DFT results

| crystal | symmetry | case | theory | remark | result |
|---|---|---|---|---|---|
| Ba2Cu3InGe4 | P-4m2 | - | r2SCAN meta-GGA | - | absorption cross section per particle volume (C_abs/V) for a small sphere immersed in water, 400 to 700 nm 15 μm²/μm³; absorption cross section per particle volume (C_abs/V) for a small sphere immersed in water, 700 to 1350 nm 8.5 μm²/μm³ |
| wulfenite (PbMoO4) | - | under an applied pressure of 9 GPa | HSE06 hybrid DFT | - | calculated energy band gap 3.06 eV |
| amorphous Ge34Sb16Te42Se8 | - | - | HSE06 hybrid DFT | a learned potential made the glass | calculated band gap Eg excluding band-tail states 1.292 eV |
| Mg3Pd2In9 | Immm | - | r2SCAN meta-GGA | - | calculated energy band gap 0.00 eV |
| IrPt2Zn6 | C2/m | - | r2SCAN meta-GGA | - | D(EF) with spin-orbit interaction 0.24 per eV per atom; cohesive energy including spin-orbit coupling 3.19 eV per atom |
| Cu5Au | Amm2 | - | r2SCAN meta-GGA | - | imaginary dielectric function ε2 (interband only) at 3 eV 7.5; imaginary dielectric function ε2 (interband only) at 5 eV 5.3 |
| C12H10Br3N2Sb | P-1 | - | r2SCAN+rVV10 | - | elastic stiffness constant C44 3.1 GPa; elastic stiffness constant C55 2.1 GPa; elastic stiffness constant C66 31.9 GPa; elastic stiffness constant C14 -1.4 GPa; elastic stiffness constant C15 -1.2 GPa; elastic stiffness constant C16 33.3 GPa |
| GaIn3BAs5 | Cm | - | AM05 | doubtful: it includes the strain energy of another functional's geometry | mixing energy relative to GaB4As5 and GaIn4As5 in the Cm structure 96.81 meV per atom |